Computed values

With PBE, we obtain for Mg₄SSeTe₂ (space group R3m, rhombohedral) a cell volume V (hexagonal axes) of 706.4 Å³ and a number of formula units Z of 3.
Calculations on ScPtAu₇ (space group Imm2, orthorhombic) with HSE06 yield a conventional cell volume (18 atoms) of 314.0 Å³ and a volume per atom of 17.45 Å³.
Calculations on YScAg₄ (space group P4/mmm, tetragonal) with PET-OMAD-S (machine-learned potential) yield a unit-cell volume of 115.3 Å³ and a number of atoms in the cell of 6.
Calculations on RbCrS₂ (space group R3m, rhombohedral) with MACE-MPA-0 (machine-learned potential) yield a unit cell volume (hexagonal axes) of 263.1 Å³ and a number of formula units Z of 3.